Simulation summary

Task: estimate the r2SCAN meta-GGA result for Pd$_3$Se$_2$ (space group C2/c).
Answer: bare conduction-electron plasma energy E$_p$ 3.64 eV, smallest principal Drude plasma energy ħω_p 3.40 eV, lowest plasmon energy ħω_pl 16.84 eV, localised surface plasmon Q factor (−ε$_1$/ε$_2$) for 633 nm light 0.29, solar-weighted absorptance of an optically thick sample 39 % and T$_{lum}$ (film thickness 10 nm) 29 %

Q: What does DFT (PBEsol) give for the (11-20) surface of CsIF6 (space group R-3) (4.1 Å film)?
A: The E$_{surf}$ is 0.07 J m⁻².